{"formula": "Mg4Te3S", "sg": "Pmn21, no. 31", "xc": "r2SCAN+rVV10", "vibrational contribution to the free energy at 50 K [meV per atom]": 33, "vibrational contribution to the free energy at 100 K [meV per atom]": 28, "vibrational contribution to the free energy at 200 K [meV per atom]": 7, "vibrational contribution to the free energy at 298 K [meV per atom]": -24, "vibrational contribution to the free energy at 600 K [meV per atom]": -162, "vibrational contribution to the free energy at 1000 K [meV per atom]": -403}
{"formula": "BaSr2S3", "sg": "Immm, no. 71", "xc": "r2SCAN+rVV10", "vibrational contribution to the free energy at 50 K [meV per atom]": 28, "vibrational contribution to the free energy at 100 K [meV per atom]": 23, "vibrational contribution to the free energy at 200 K [meV per atom]": 3, "vibrational contribution to the free energy at 298 K [meV per atom]": -29, "vibrational contribution to the free energy at 600 K [meV per atom]": -170, "vibrational contribution to the free energy at 1000 K [meV per atom]": -416}
{"formula": "LiNdP4N8", "sg": "Pnma, no. 62", "xc": "DFT (r2SCAN)", "vibrational contribution to the free energy at 50 K [meV per atom]": 108, "vibrational contribution to the free energy at 100 K [meV per atom]": 107, "vibrational contribution to the free energy at 200 K [meV per atom]": 103, "vibrational contribution to the free energy at 298 K [meV per atom]": 93, "vibrational contribution to the free energy at 600 K [meV per atom]": 36, "vibrational contribution to the free energy at 1000 K [meV per atom]": -88}
{"formula": "manganese(III) oxide hydroxide", "sg": "Pnma, no. 62", "xc": "r2SCAN+U", "vibrational contribution to the free energy at 50 K [meV per atom]": 129, "vibrational contribution to the free energy at 100 K [meV per atom]": 129, "vibrational contribution to the free energy at 200 K [meV per atom]": 124, "vibrational contribution to the free energy at 298 K [meV per atom]": 113, "vibrational contribution to the free energy at 600 K [meV per atom]": 52, "vibrational contribution to the free energy at 1000 K [meV per atom]": -77}
{"formula": "Co5PtS8", "sg": "F-43m, no. 216", "xc": "DFT (r2SCAN)", "vibrational contribution to the free energy at 50 K [meV per atom]": 48, "vibrational contribution to the free energy at 100 K [meV per atom]": 46, "vibrational contribution to the free energy at 200 K [meV per atom]": 35, "vibrational contribution to the free energy at 298 K [meV per atom]": 15, "vibrational contribution to the free energy at 600 K [meV per atom]": -87, "vibrational contribution to the free energy at 1000 K [meV per atom]": -280}
{"formula": "Sr4As2Te", "sg": "Fd-3m, no. 227", "xc": "r2SCAN+rVV10", "vibrational contribution to the free energy at 50 K [meV per atom]": 19, "vibrational contribution to the free energy at 100 K [meV per atom]": 12, "vibrational contribution to the free energy at 200 K [meV per atom]": -16, "vibrational contribution to the free energy at 298 K [meV per atom]": -56, "vibrational contribution to the free energy at 600 K [meV per atom]": -224, "vibrational contribution to the free energy at 1000 K [meV per atom]": -505}
{"formula": "CrW3S8", "sg": "P-6m2, no. 187", "xc": "r2SCAN+rVV10", "vibrational contribution to the free energy at 50 K [meV per atom]": 52, "vibrational contribution to the free energy at 100 K [meV per atom]": 51, "vibrational contribution to the free energy at 200 K [meV per atom]": 40, "vibrational contribution to the free energy at 298 K [meV per atom]": 21, "vibrational contribution to the free energy at 600 K [meV per atom]": -75, "vibrational contribution to the free energy at 1000 K [meV per atom]": -261}
{"formula": "Gd3MnAlS7", "sg": "P63", "xc": "DFT (r2SCAN)", "vibrational contribution to the free energy at 50 K [meV per atom]": 37, "vibrational contribution to the free energy at 100 K [meV per atom]": 34, "vibrational contribution to the free energy at 200 K [meV per atom]": 17, "vibrational contribution to the free energy at 298 K [meV per atom]": -9, "vibrational contribution to the free energy at 600 K [meV per atom]": -133, "vibrational contribution to the free energy at 1000 K [meV per atom]": -357}
{"formula": "DyWB4", "sg": "Pbam, no. 55", "xc": "DFT (r2SCAN)", "vibrational contribution to the free energy at 50 K [meV per atom]": 86, "vibrational contribution to the free energy at 100 K [meV per atom]": 85, "vibrational contribution to the free energy at 200 K [meV per atom]": 79, "vibrational contribution to the free energy at 298 K [meV per atom]": 66, "vibrational contribution to the free energy at 600 K [meV per atom]": -4, "vibrational contribution to the free energy at 1000 K [meV per atom]": -149}
{"formula": "alpha-SnF2", "sg": "C2/c", "xc": "DFT (r2SCAN)", "vibrational contribution to the free energy at 50 K [meV per atom]": 34, "vibrational contribution to the free energy at 100 K [meV per atom]": 29, "vibrational contribution to the free energy at 200 K [meV per atom]": 8, "vibrational contribution to the free energy at 298 K [meV per atom]": -23, "vibrational contribution to the free energy at 600 K [meV per atom]": -161, "vibrational contribution to the free energy at 1000 K [meV per atom]": -402}
{"formula": "Sr2MgPtO6", "sg": "R-3, no. 148", "xc": "DFT (r2SCAN)", "vibrational contribution to the free energy at 50 K [meV per atom]": 58, "vibrational contribution to the free energy at 100 K [meV per atom]": 56, "vibrational contribution to the free energy at 200 K [meV per atom]": 45, "vibrational contribution to the free energy at 298 K [meV per atom]": 25, "vibrational contribution to the free energy at 600 K [meV per atom]": -73, "vibrational contribution to the free energy at 1000 K [meV per atom]": -258}
{"formula": "Ca4Al6O12S", "sg": "I-43m, no. 217", "xc": "DFT (r2SCAN)", "vibrational contribution to the free energy at 50 K [meV per atom]": 78, "vibrational contribution to the free energy at 100 K [meV per atom]": 77, "vibrational contribution to the free energy at 200 K [meV per atom]": 68, "vibrational contribution to the free energy at 298 K [meV per atom]": 53, "vibrational contribution to the free energy at 600 K [meV per atom]": -27, "vibrational contribution to the free energy at 1000 K [meV per atom]": -186}